Compound  Symmetry  Functional  Result
AgInSiS4  I-4  HSE06  calculated minimum direct energy gap 3.25 eV
Ti2CdO5  Cmcm, no. 63  HSE06  calculated band gap Eg 4.23 eV